Computed values

HfAl2F8 in C2/m by PET-MAD-S 1.6 (machine-learned potential) -> volume per atom 13.1 Å^3/atom
KAgBiCl5 in C2/c by r2SCAN+rVV10 -> volume per atom 29.5 Å^3/atom